PET-OMAD-S (machine-learned potential) gives cubic silver arsenate in P4̄3n, No. 218 a cell volume V (Z = 2) of 227.6 Å³. PBEsol gives cubic TiKRbCl₆ in F4̄3m, No. 216 a unit cell volume (36 atoms) of 942.0 Å³ and a volume per atom of 26.17 Å³. r²SCAN+U predicts that monoclinic Mo₄FeMg₃Sr₈O₂₄ in C2/m, No. 12 has a unit cell volume (Z = 2) of 988.0 Å³. EAM (force field) gives tetragonal NiCo₃Fe₄ in P4/mmm, No. 123 a unit cell volume (8 atoms) of 91.27 Å³. PET-OMAD-S (machine-learned potential) predicts that monoclinic ordered SnGe₀.₅Si₁.₅N₄ in Pm, No. 6 has a volume of the conventional unit cell (14 atoms) of 176.8 Å³. r²SCAN+rVV10 gives orthorhombic LiRb₃Br₄ in Pmmn, No. 59 a unit cell volume of 564.0 Å³ and a number of formula units Z of 2. rVV10 gives ScSnGeSbS5 in P3m1 a conventional cell volume of 209.2 Å³ and a number of atoms in the cell of 9. MACE-MPA-0 (machine-learned potential) predicts that tetragonal LiPt₈ in I4/mmm, No. 139 has a conventional cell volume of 272.8 Å³ and a number of atoms in the cell of 18.